Within r²SCAN+D3(BJ), monoclinic AsSeI (No. 11) is found to have a unit cell volume of 182.6 Å³ and a number of atoms in the cell of 6.